Simulation summary

fcc Al(110)/cubic K2O(111); r2SCAN+rVV10; shortest distance across 3.54 Å; interface dipole 2.04 eV
cubic RuAl(110)/monoclinic Te2O5(001); r2SCAN+rVV10; shortest distance across 1.82 Å; interface dipole -0.74 eV
orthorhombic Ru5Si3(100)/monoclinic B4C(010); r2SCAN+rVV10; shortest distance across 1.87 Å; interface dipole -0.285 eV
cubic In2O3(110)/cubic C(110); r2SCAN+rVV10; shortest distance across 1.40 Å
hexagonal CrSi2(10-10)/cubic Si(110); r2SCAN+rVV10; shortest distance across 2.32 Å
fcc Pt(110)/trigonal La2O3(01-11); r2SCAN+rVV10; shortest distance across 2.05 Å; interface dipole 1.95 eV
Cmcm VB(111) on Pnma Ca2SiO4(100); r2SCAN+rVV10; shortest distance across 2.00 Å; interface dipole 2.71 eV
hexagonal BaAg5(0001)/α-AlAsO4(0001); r2SCAN+rVV10; shortest distance across 2.55 Å; interface dipole -1.87 eV
WC-type MoP(10-10)/trigonal CaCd2As2(0001); r2SCAN+rVV10; shortest distance across 2.44 Å; interface dipole 1.19 eV
fcc Au(111)/cubic ZnSe(111)A, coincidence cell 3; r2SCAN+rVV10; shortest distance across 2.57 Å; interface dipole -0.213 eV
P63/mmc Ti2AlN(0001) on P63mc CdSe(0001)A; r2SCAN+rVV10; shortest distance across 2.46 Å; interface dipole 0.614 eV
cubic SrTiO3(100)/tetragonal WO3(001); r2SCAN+rVV10; shortest distance across 2.74 Å
fcc Pt(100)/tetragonal PrOBr(001), coincidence cell 2; r2SCAN+rVV10; shortest distance across 2.56 Å; interface dipole 1.17 eV
cubic LaSn3(110)/trigonal ZrS2(0001); r2SCAN+rVV10; shortest distance across 2.80 Å; interface dipole -2.03 eV
Fm-3m Al(110) on R-3c LaAlO3(10-14); r2SCAN+rVV10; shortest distance across 1.77 Å; interface dipole 0.314 eV
orthorhombic V3B4(001)/SiC(110) (F-43m); r2SCAN+rVV10; shortest distance across 1.93 Å; interface dipole -0.98 eV